{"compound": "Ba4P2O", "space_group": "P2_1/c", "method": "HSEsol", "net magnetic moment [μB per formula unit]": 0.00}